Computed values

With DFT (r2SCAN), we obtain for Y13La3O24 (C2, monoclinic) (remark: signs depend on the cell's orientation) a piezoelectric stress coefficient (e14) of -0.01 C/m², a piezoelectric stress coefficient (e16) of -0.11 C/m², a piezoelectric stress coefficient (e21) of -0.12 C/m², a piezoelectric stress coefficient (e22) of -0.09 C/m², a piezoelectric stress coefficient (e23) of 0.02 C/m² and a piezoelectric stress coefficient (e25) of 0.01 C/m².
With DFT (r2SCAN), we obtain for CuRuO5As (P-1, triclinic) an elastic constant (C11) of 228 GPa, an elastic constant (C12) of 120 GPa, an elastic constant (C13) of 94.7 GPa, an elastic constant (C22) of 216 GPa, an elastic constant (C23) of 105 GPa and an elastic constant (C33) of 222 GPa.
Calculations on InCuF5 (C2/c, monoclinic) with DFT (r2SCAN) yield an elastic constant (C11) of 156 GPa, an elastic constant (C12) of 30.2 GPa, an elastic constant (C13) of 65.1 GPa, an elastic constant (C22) of 100 GPa, an elastic constant (C23) of 77.7 GPa and an elastic constant (C33) of 175 GPa.
Calculations on PdBaSi2(001) (Pmmn, orthorhombic) (Ba-terminated, with 2 Si beneath) with DFT (r2SCAN) yield a work function of 1.28 eV.
With DFT (r2SCAN), we obtain for SnScLa2O (P4/mmm, tetragonal) a permittivity at 633 nm (ε1) of 2.5 and a permittivity at 633 nm (ε2) of 14.
With HSE06+D3(BJ), we obtain for TaNaOCl4 (C2, monoclinic) a formation energy of -1.94 eV per atom.
Calculations on YHoCs2Se4 (P2/m, monoclinic) with r2SCAN+rVV10 yield a field gradient Vzz (Y) of 1.51 ×10²¹ V/m² and a field gradient's asymmetry (Y) of 0.08.
With revTPSS, we obtain for FeNbV2 (Fm-3m, cubic) a density of states within about 0.2 eV of the Fermi level of 0.684 states/eV per atom and a mean Fermi velocity of 3.977 10⁵ m/s.
Calculations on Mg3NbCo8 (P3m1) with DFT (r2SCAN) yield a mean Bader basin volume (Mg) of 5.4 Å³, a mean Bader basin volume (Nb) of 15.8 Å³ and a mean Bader basin volume (Co) of 15.5 Å³.
Calculations on SnPt3Ba2O12 (Cm, monoclinic) with DFT (r2SCAN) yield a field gradient Vzz (Sn) of 6.58 ×10²¹ V/m² and a field gradient's asymmetry (Sn) of 0.12.
Calculations on Co substituting for Zn in Zn2Si2As3P (C2, monoclinic) with r2SCAN with HSE06 band edges yield a zero phonon line (hole capture at charge -1) of 1.17 eV, a relaxation energy (hole capture at charge -1) of 0.16 eV, a mean phonon energy (hole capture at charge -1) of 27 meV, a lower bound on the Huang Rhys factor (hole capture at charge -1) of 5.8, a classical barrier to nonradiative capture (hole capture at charge -1) of 1.65 eV and an emission peak if radiative (hole capture at charge -1) of 1.01 eV.
With DFT (r2SCAN), we obtain for Cu2ZrLa (P4/mmm, tetragonal) a quadrupole coupling size (Zr) of 32.5 MHz, a highest NQR line (Zr) of 9.76 MHz, a field gradient Vzz (Cu) of -2.02 ×10²¹ V/m², a field gradient's asymmetry (Cu) of 0.00, a quadrupole coupling size (Cu) of 10.7 MHz and a highest NQR line (Cu) of 5.37 MHz.
With a learned potential, on slabs that it relaxed and DFT didn't, we obtain for NiSm2SiF2 (P6_3/mmc, hexagonal) a mean surface energy of the equilibrium shape, from slabs that a learned potential relaxed and DFT didn't of 0.94 J/m², a share of the equilibrium shape on its main form of face, from slabs that a learned potential relaxed and DFT didn't of 34 %, a flatness of the equilibrium shape, from slabs that a learned potential relaxed and DFT didn't of 1.64, an elongation of the equilibrium shape, from slabs that a learned potential relaxed and DFT didn't of 1 and a sphericity of the equilibrium shape, from slabs that a learned potential relaxed and DFT didn't of 0.90.
With DFT (r2SCAN), we obtain for Ir4La2GeSb3 (P-4m2, tetragonal) a unscreened plasma energy of free electrons of 3.51 eV, a least unscreened plasma energy over polarisations of 2.28 eV, a lowest plasmon of 16.30 eV, a sunlight absorbed by an opaque piece of 50 %, a daylight through a 10 nm film of 33 % and a width of hyperbolic range of 0.00 eV.
With DFT (r2SCAN), we obtain for Ta2NiGe (P21/m) a mean interband ε2 from 800 to 2500 nm of 32.
With DFT (r2SCAN), we obtain for the 99Ru Mössbauer spectrum of RuErGe (Pnma, orthorhombic) an isomer shift against Ru metal (Ru) of -0.35 mm/s, a quadrupole coupling (Ru) of 0.45 mm/s, a field gradient Vzz (Ru) of 5.87 ×10²¹ V/m² and a field gradient's asymmetry (Ru) of 0.22.
With r2SCAN+rVV10, we obtain for TlInAl2Cl8 (R-3) an electron mass (in the ab plane) of 1.3 m_e and an electron mass (along c) of 1.3 m_e.
With r2SCAN+rVV10, we obtain for ZrY2K2Se6 (C2/m, monoclinic) a nearest neighbours (Zr–Se) of 2.72 Å, a nearest neighbours (Y–Se) of 2.85 Å and a nearest neighbours (K–Se) of 3.25 Å.
Calculations on ε-ZnO2H2 with DFT (r2SCAN) (remark: signs depend on the cell's orientation) yield a second-harmonic coefficient (d14) of 0.18 pm/V.
With DFT (r2SCAN), we obtain for WSc2BiO8 (Cmmm, orthorhombic) a quadrupole coupling size (Sc) of 16.2 MHz, a highest NQR line (Sc) of 3.42 MHz, a field gradient Vzz (W) of 8.59 ×10²¹ V/m² and a field gradient's asymmetry (W) of 0.18.
With r2SCAN+U, we obtain for MnMgLa2Sr2O8 (Pmm2, orthorhombic) an energy above hull of 0.0 meV/atom and a density of 5.91 g/cm³.
Calculations on Ti4ZnInN2 (P-6m2) with DFT (r2SCAN) yield a resistivity times mean free path along worst axis of 30.1 ×10⁻¹⁶ Ω m².
With r2SCAN + SOC, we obtain for Ni9Sc2La (R-3m, rhombohedral) a spin magnetisation of 0.11 T.
Calculations on NpAuRbS3 (Cmcm, orthorhombic) with r2SCAN+rVV10 yield a formation energy of -1.39 eV per atom.